Calculated properties

Within r2SCAN, Al2Au4Ca3 [#12] is found to have a Drude plasma frequency of 3.98 eV, a Fermi velocity v_F (rms) of 5.18 ×10⁵ m/s, a ρ·λ of 18.0 ×10⁻¹⁶ Ω m², a minimum plasma frequency of 3.19 eV, a Drude plasma energy (maximum over directions) of 4.84 eV and a ρλ along the most favorable axis of 12.1 ×10⁻¹⁶ Ω m². RuSe2 [#12] was studied in r2SCAN+rVV10, where its hole effective mass along a equals 0.49 m_0, its hole effective mass perpendicular to the ab plane equals 0.60 m_0 and its effective hole mass parallel to b equals 1.4 m_0.